DFT results

[SevenNet-0 (machine-learned potential)] Zn3GeO4 in P1: formation energy from the elements = -1.26 eV per atom
[PBEsol] Zr₅TaSi₄ in P4/m: formation energy from the elements = -0.93 eV per atom
[r²SCAN] Ni₃Ru₂Pt₄ in C2/m: formation energy from the elements = 0.00 eV per atom
[r2SCAN+D3(BJ)-ATM] BaSrHf2O6 in R3: formation energy from the elements = -3.57 eV per atom
[HSE06] CaCoSi in P4/nmm (remark: doubtful: it includes the strain energy of another functional's geometry): formation energy from the elements = -0.35 eV per atom
[BLYP] Ti2WGe2Si4 in C222 (remark: doubtful: it includes the strain energy of another functional's geometry): formation energy from the elements = -0.04 eV per atom
[r²SCAN] HfSn in P2₁3: formation energy from the elements = -0.29 eV per atom
[rev-vdW-DF2] MgAg₂C₂O₆ in P3̄: formation energy from the elements = -1.39 eV per atom